Calculated properties

MgIrPdAl (F-43m) was studied in DFT-r2SCAN, where its iridium 5d density of states at the Fermi energy per eV per iridium atom equals 0.43, its palladium 4d density of states at the Fermi energy per eV per palladium atom equals 0.29 and its aluminum 3p density of states at the Fermi energy per eV per aluminum atom equals 0.28.
Gd<sub>5</sub>Tc<sub>2</sub>O<sub>12</sub> (C2/m) was studied in DFT-r2SCAN, where its Tc–O nearest-neighbor distance equals 1.94 Å and its Gd–O nearest-neighbor distance equals 2.27 Å.